First-principles data

With r2SCAN meta-GGA, we obtain for Ga₂Pd₂Ir [Cmmm] a mean Ir Bader volume of 18.0 Å^3, a mean Pd Bader volume of 17.6 Å^3 and a mean Ga Bader volume of 10.3 Å^3.

Calculations on Rb2NiCrS4 [Fddd] with r2SCAN meta-GGA yield a T_ord (mean field) of 226 K, a ΘCW of -458 K and a bandwidth of spin-wave excitations of 252 meV.

Calculations on GeIBr₂ [C2/m] with optB88-vdW yield a softest optical mode frequency at q = 0 (negative if unstable) of 17.36 cm-1.

With r2SCAN meta-GGA, we obtain for BiKO₂ [C2/c] an oxygen 2p occupation number per atom of 5.0 and a centre of gravity of the occupied O 2p states with respect to the top of the valence band of -2.03 eV.

With r2SCAN meta-GGA, we obtain for Mn6InGaC2 [Fm-3m] (-1% uniaxial strain along [001]) a D_calc of 6.895 g/cm³, an avg. NN distance rNN of 2.170 Å, a shortest center-to-vertex distance in the C coordination polyhedron of 1.992 Å, a maximum distance from C to its first-shell neighbors of 2.016 Å and an avg. transverse strain εT of 0.200 %.

With HSE06 + SOC, we obtain for p-type conduction in ScAu₃O₆ [P1̄] a maximum power factor per unit relaxation time (PF/τ) for Seebeck magnitudes ≥ 100 μV/K at 300 K of 7.5 ×10¹⁰ W/(m K² s).

With r²SCAN+D3(BJ), we obtain for CdI2-type SiS₂ (+0.75% uniaxial strain along [11-20]) a softest optical mode frequency at q = 0 (negative if unstable) of 239.7 cm-1.

With r²SCAN with HSE06 band edges, we obtain for HfSi on an InAlAs₂(001) substrate (remark: this method failed a lab check: a barrier's change between two contacts on one III–V crystal; this method failed a lab check: a barrier's change between two nitrides or other such compounds on Si or Ge) a φBn of 0.516 eV and a φBp of 0.844 eV.